Computed values

CaPb₂PuO₆ (space group P2₁/c) / DFT-r2SCAN / effective density of valence states at 300 K: 1.8e+20 per cm³ / distance to the next valence band of its spin: 0.07 eV / distance to the valence top of the other spin: 0.65 eV
lithium europium tetraphosphate (LiEuP₄O₁₂) (space group C2/c) / DFT-r2SCAN / effective density of valence states at 300 K: 9.7e+20 per cm³ / distance to the next valence band of its spin: 0.00 eV / distance to the valence top of the other spin: 0.25 eV
K₃Ca(AsO₄)₂ (space group C2/m) / DFT-r2SCAN / effective density of valence states at 300 K: 2e+20 per cm³ / distance to the next valence band of its spin: 0.01 eV / distance to the valence top of the other spin: 0.03 eV
Am4OBr6 (space group P63mc) / r²SCAN+rVV10 / effective density of valence states at 300 K: 4.3e+20 per cm³ / distance to the next valence band of its spin: 0.00 eV
CuRe2(NH3)4O8 (space group P-1) / r²SCAN+rVV10 / effective density of valence states at 300 K: 9.6e+20 per cm³ / distance to the next valence band of its spin: 1.10 eV / distance to the valence top of the other spin: 0.59 eV
KSnVCl6 (space group P312) / r²SCAN+U+rVV10 / effective density of valence states at 300 K: 6.2e+19 per cm³ / distance to the next valence band of its spin: 0.76 eV / distance to the valence top of the other spin: 0.51 eV
Ca₂RhRuO₆ (space group P2₁/c) / DFT-r2SCAN / effective density of valence states at 300 K: 2.1e+20 per cm³ / distance to the next valence band of its spin: 0.00 eV / distance to the valence top of the other spin: 0.01 eV
K₄Pa₃NpN₈ (space group R3̄m) / DFT-r2SCAN / effective density of valence states at 300 K: 1.4e+20 per cm³ / distance to the next valence band of its spin: 0.23 eV / distance to the valence top of the other spin: 0.80 eV
K₄Y₃UTe₈ (space group R3̄m) / r²SCAN+rVV10 / effective density of valence states at 300 K: 2.5e+20 per cm³ / distance to the next valence band of its spin: 0.00 eV / distance to the valence top of the other spin: 1.26 eV
Zn2FeNpO6 (space group P-1) / r²SCAN+U / effective density of valence states at 300 K: 1.8e+20 per cm³ / distance to the next valence band of its spin: 1.78 eV / distance to the valence top of the other spin: 0.91 eV
PuBrCl3 (space group Cmcm) / r²SCAN+rVV10 / effective density of valence states at 300 K: 2.1e+20 per cm³ / distance to the next valence band of its spin: 0.00 eV / distance to the valence top of the other spin: 0.37 eV
Rb₃UI₂Cl₆ (space group C2/m) / r²SCAN+U / effective density of valence states at 300 K: 3e+20 per cm³ / distance to the next valence band of its spin: 0.05 eV / distance to the valence top of the other spin: 0.00 eV
Fr₂MnCl₅ (space group I4mm) / r²SCAN+U+rVV10 / effective density of valence states at 300 K: 3.9e+19 per cm³ / distance to the next valence band of its spin: 0.50 eV / distance to the valence top of the other spin: 0.62 eV
Ca₃TcO₆ (space group R3̄) / DFT-r2SCAN / effective density of valence states at 300 K: 3.2e+20 per cm³ / distance to the next valence band of its spin: 0.01 eV / distance to the valence top of the other spin: 1.53 eV
LiNiGeO₄ (space group Imma) / r²SCAN+U / effective density of valence states at 300 K: 4.4e+19 per cm³ / distance to the next valence band of its spin: 0.06 eV / distance to the valence top of the other spin: 1.21 eV
spinel CoCr2O4 (space group Fd-3m) / r²SCAN+U / effective density of valence states at 300 K: 2.9e+21 per cm³ / distance to the next valence band of its spin: 0.00 eV / distance to the valence top of the other spin: 0.85 eV
Cr₃SeBr₇ (space group P3m1) / r²SCAN+U+rVV10 / effective density of valence states at 300 K: 3.2e+20 per cm³ / distance to the next valence band of its spin: 0.00 eV / distance to the valence top of the other spin: 0.15 eV
olivine-type NaEuGeO₄ / DFT-r2SCAN / effective density of valence states at 300 K: 8.8e+19 per cm³ / distance to the next valence band of its spin: 0.00 eV / distance to the valence top of the other spin: 0.70 eV
K₃EuV₂O₈ (space group P2₁/m) / DFT-r2SCAN / effective density of valence states at 300 K: 4.1e+20 per cm³ / distance to the next valence band of its spin: 0.00 eV / distance to the valence top of the other spin: 0.23 eV
Al₂AmTe₄ (space group P4/nbm) / r²SCAN+rVV10 / effective density of valence states at 300 K: 1.7e+20 per cm³ / distance to the next valence band of its spin: 0.00 eV / distance to the valence top of the other spin: 1.41 eV
Cs3Ce2US6 (space group C2/m) / r²SCAN+rVV10 / effective density of valence states at 300 K: 1.6e+21 per cm³ / distance to the next valence band of its spin: 0.00 eV / distance to the valence top of the other spin: 2.60 eV
KCr(CO₃)₂ (space group R3̄) / r²SCAN+U / effective density of valence states at 300 K: 1.2e+21 per cm³ / distance to the next valence band of its spin: 0.00 eV / distance to the valence top of the other spin: 0.49 eV
MnFe3Sb2(PO4)6 (space group P1) / r²SCAN+U / effective density of valence states at 300 K: 3.3e+20 per cm³ / distance to the next valence band of its spin: 0.16 eV / distance to the valence top of the other spin: 0.23 eV
EuY₂TaO₇ (space group Cmcm) / DFT-r2SCAN / effective density of valence states at 300 K: 5.6e+19 per cm³ / distance to the next valence band of its spin: 0.18 eV / distance to the valence top of the other spin: 0.50 eV